DFT results

Formula; Symmetry; Functional; Result
PdCd₃; Pm-3m, no. 221; r2SCAN+rVV10; "unit-cell volume 73.50 Å³; number of atoms in the cell 4"
Ru₇Al; Fm-3m, no. 225; HSE; "unit-cell volume 426.8 Å³; number of atoms in the cell 32"
Cd₄TeS₂Se; Cm, no. 8; HSE; unit-cell volume (16 atoms) 458.9 Å³
tin ditelluride (SnTe₂); P6₃mc, no. 186; rev-vdW-DF2; unit-cell volume (6 atoms) 188.5 Å³
InGaSe2; R3m; PBE+D4; "unit-cell volume (hexagonal axes) 319.0 Å³; number of formula units Z 3"
K₂CdSiSe₄; I-42m, no. 121; r²SCAN; "unit-cell volume 515.4 Å³; number of atoms in the cell 16; volume per atom 32.22 Å³"
Zr₅Sb₃P; P6₃/mcm, no. 193; r²SCAN; "unit-cell volume 378.0 Å³; number of atoms in the cell 18"
Pd₃Cu₃Sn₂; P-6m2, no. 187; AM05; "unit-cell volume 118.8 Å³; number of formula units Z 1"